ordered In1.5Al0.5F3 (space group Fmmm, #69)
functional: r²SCAN + spin-orbit coupling
spin-splitting energy ΔE (VB): 0.00 meV
linear spin-splitting coefficient for holes: 0.00 eV Å
conduction band spin-splitting energy: 0.00 meV
linear spin-splitting coefficient of the conduction band: 0.00 eV Å

Sc4Co4Ge7 (space group I4/mmm)
functional: r²SCAN, with independent particles
film extinction coefficient at 365 nm: 2.16
refractive index n of the film at 365 nm: 2.95

Na3NiSc2O6 (space group C2/m, #12)
functional: HSE06
size of the largest magnetic moment inside any nickel atomic sphere: 0.94 Bohr magnetons

antiperovskite Ti3TlC
functional: r2SCAN
reflectivity at 450 nm: 62 %
reflectivity at 550 nm: 51 %
reflectivity at 633 nm: 48 %
reflectivity at 650 nm: 47 %

Ag2InGaS4 (space group I-4), gap: HSE06, wavelength: 248, thickness: 500
functional: an independent-particle absorption spectrum (r²SCAN, shifted to HSE06's gap)
theoretical optical absorption edge minus bandgap: 0.11 eV
optical constant n at 248 nm: 2.69
birefringence at 248 nm: 0.052

orthorhombic YVO3
functional: r2SCAN
mass density: 5.56 g/cm3
ΔE vs. competing phases: -41 meV per atom
atomisation energy per atom: 6.77 eV/atom

V2Pd9Pt (space group P4/mmm, #123)
functional: r²SCAN + spin-orbit coupling
magnetic anisotropy energy density: 0.22 MJ/m³
magneto-crystalline anisotropy energy E_MCA: 0.12 meV per magnetic atom

Y2Sc3Sn4 (space group P21/c, #14)
functional: r2SCAN
shear elastic modulus: 44.7 GPa
elastic modulus (E): 111 GPa
Poisson's ratio ν: 0.24
mass density: 5.77 g/cm3
bulk modulus: 72.3 GPa
universal elastic anisotropy index: 0.26

ErCoSi (space group Pnma, #62)
functional: r2SCAN
net magnetic moment excluding 4f moments: 0.00 μB per formula unit

Ga2AlTe3 (space group C2/m, #12)
functional: rVV10
frequency of the lowest Γ-point optical mode (negative values denote imaginary frequencies): 40.06 cm^-1

Sr2PbSnO6 (space group P21/c)
functional: r2SCAN
electron effective mass: 0.51 mₑ

RbKTeF6 (space group P3, #143)
functional: r2SCAN
electron density-of-states effective mass: 6.6 mₑ
Nc at room temperature: 4.3e+20 per cm³
energy separation to the next conduction band: 0.23 eV
mh: 9.9 mₑ
hole density-of-states effective mass: 13 mₑ
VB effective density of states at room temperature: 1.2e+21 per cm³